First-principles data

According to WC, Y2ScInN (P4/mmm) has an electronic DOS in a window of about ±0.2 eV centered on the Fermi energy of 0.439 states/eV per atom.